Simulation summary

formula  symmetry  method  result
VRuNi  P$\bar{6}$m2, hexagonal  optB86b-vdW  unit cell volume (Z = 1) 37.36 Å³
Na$_2$Au$_8$InAl$_7$  C2, monoclinic  r2SCAN  unit cell volume 757.8 Å³; number of formula units Z 2
V$_5$Ni  P2/m, monoclinic  PET-OMat-S (machine-learned potential)  unit cell volume 77.77 Å³; number of formula units Z 1
CuAl$_2$GeO$_6$  P$\bar{3}$m1, trigonal  r²SCAN+D3(BJ)  unit cell volume 103.2 Å³; number of atoms in the cell 10
Cu$_2$InGaO$_4$  P$\bar{3}$m1, trigonal  PBE  unit cell volume 102.9 Å³; number of formula units Z 1; volume per atom 12.86 Å³
GaInAsSb  R3m  PET-OMat-S (machine-learned potential)  unit cell volume (hexagonal axes, 12 atoms) 357.7 Å³
HfZrS$_4$  P$\bar{1}$, triclinic  PET-OMat-S+D3(BJ) (machine-learned potential)  unit cell volume 130.0 Å³; number of formula units Z 1
V$_6$AgAu  Pm$\bar{3}$, cubic  SG4  unit cell volume (Z = 1) 111.5 Å³
Hf$_2$ZnN  P6$_3$/mmc, hexagonal  AM05  unit cell volume 121.4 Å³; number of atoms in the cell 8
Bi$_2$Se$_3$  P2$_1$/m, monoclinic  WC  unit cell volume (10 atoms) 299.1 Å³; volume per atom 29.91 Å³
NaMn$_2$Cl$_6$  C2, monoclinic  r2SCAN  unit cell volume (18 atoms) 392.4 Å³
PbSnTe$_2$  Amm2, orthorhombic  LDA  unit cell volume 247.4 Å³; number of formula units Z 2
Ta$_2$Nb$_2$WC$_5$  R$\bar{3}$m, rhombohedral  r2SCAN  unit cell volume (hexagonal axes, 30 atoms) 333.1 Å³; volume per atom 11.10 Å³
Ca$_2$Si$_5$N$_8$  Cc, monoclinic  r²SCAN+rVV10  unit cell volume (Z = 4) 717.0 Å³
B2 TiRu  Pm$\bar{3}$m, cubic  BEEF-vdW  unit cell volume 29.38 Å³; number of formula units Z 1
WTi$_5$N$_3$  P3m1, trigonal  r²SCAN+SOC  unit cell volume 111.1 Å³; number of atoms in the cell 9